DFT results

According to DFT-r2SCAN, SrPdO(PO4) (#15) has a cell volume V (Z = 4) of 416.0 Å³. At the DFT-r2SCAN level, cubic RbTaO3 shows a cell volume V of 65.60 Å³ and a number of atoms in the cell of 5. According to DFT-r2SCAN, Cu3AsSe4 (#215) has a cell volume V of 171.6 Å³, a number of atoms in the cell of 8 and a volume per atom of 21.45 Å³. According to PET-OMAD-S (machine-learned potential), NbW2 (I4/mmm) has a cell volume V of 97.69 Å³ and a number of atoms in the cell of 6.